Computed values

r²SCAN+rVV10 with HSE06 band edges predicts that the LaYO3(100) [Pnma]/BiInO3(010) [Pna2_1] interface has a valence band discontinuity ΔE_v (positive if higher in LaYO3) of -0.53 eV. r2SCAN meta-GGA gives SrAg6In4 (space group P-6) (remark: metallic, and in good metals electrons carry most of the heat) a Pugh's ratio B/G of 4.09, a v_l of 3.30 km/s, a transverse elastic wave velocity v_t of 1.42 km/s, a v_m of 1.60 km/s, a Debye temperature of 170 K and an amorphous limit of the lattice thermal conductivity of 0.43 W/m·K. r2SCAN meta-GGA gives CdSb2 (space group I4_122) ((110) in-plane biaxial strain of +0.75%) (remark: without LO-TO splitting) a highest phonon wavenumber at q = 0 (without LO–TO splitting) of 176 cm-1. r2SCAN meta-GGA gives Y3Mg3PdCuAu (space group P-6) a width of the hyperbolic region of 0.00 eV and a mean imaginary dielectric constant ε₂ due to interband transitions at wavelengths of 800 to 2500 nm of 39. r²SCAN+rVV10 with HSE06 band edges gives the KLaS2(10-14) [R-3m]/AlAs(110) [F-43m] interface a valence band discontinuity ΔE_v (positive if higher in KLaS2) of -1.20 eV and a conduction band discontinuity ΔE_c (positive if higher in KLaS2) of 0.26 eV. r²SCAN+rVV10 with HSE06 band edges predicts that a bilayer with SnS on top of PdSe2 (remark: this method failed a lab check: barrier for holes) has a valence band discontinuity ΔE_v (positive if higher in PdSe2) of -0.681 eV. HSE06 hybrid DFT gives the (11-20) surface of SrCu2Se2 (space group P-3m1) (4.1 Å film) a surface ionization energy of 4.4 eV. optB86b-vdW gives SrRhGa (space group P4/nmm) a volume per atom of 23 Å^3/atom. rVV10 gives C12H10Cl2CdN2O4 (space group P-1) an electron effective mass m* of 5.72 m0. HSE06 with spin–orbit coupling gives In4Se3 (space group Pnnm) a Seebeck coefficient along a at zero doping and T = 300 K of -511 μV K⁻¹, a Seebeck coefficient along a at zero doping and T = 600 K of -298 μV K⁻¹, a Seebeck coefficient along a at zero doping and T = 900 K of -258 μV K⁻¹ and an undoped b-axis Seebeck coefficient at 900 K of -76 μV K⁻¹. DFT-LDA gives Si incorporated on the Sb sublattice (site 3 of 6) in InGa2Sb3 (space group P3m1) (1 out of 18) a substitution energy E_sub of 0.8 eV. r2SCAN meta-GGA gives Sr6GaSi2 (space group Immm) (remark: metallic, and in good metals electrons carry most of the heat) a Pugh's ratio B/G of 1.39, a v_l of 3.81 km/s, a transverse elastic wave velocity v_t of 2.31 km/s, a v_m of 2.55 km/s, a Debye temperature of 231 K and an amorphous limit of the lattice thermal conductivity of 0.43 W/m·K. r2SCAN meta-GGA gives Sr2PdIn8 (space group P4/mmm) an interband imaginary permittivity ε″ at 0.5 eV of 89, an interband imaginary permittivity ε″ at 0.75 eV of 84, an interband imaginary permittivity ε″ at 1 eV of 57, an interband imaginary permittivity ε″ at 1.25 eV of 42, an interband imaginary permittivity ε″ at 1.5 eV of 36 and an interband imaginary permittivity ε″ at 2 eV of 19. r2SCAN meta-GGA gives In7Sn (space group Fm-3m) a tin 5p occupation number per atom of 2.3 and a normalized first moment of the occupied Sn 5p projected density of states about E_F of -3.03 eV. r²SCAN+rVV10 with HSE06 band edges gives Im-3m Cr(100) on F-43m AlP(110) (remark: this method failed a lab check: a barrier's change between two metals on one substrate) a Schottky barrier Φ_n of 0.783 eV and a Schottky barrier Φ_p of 1.48 eV. r²SCAN+rVV10 predicts that Fr2NaYCl6 (space group Fm-3m) has a volume per atom of 31 Å^3/atom.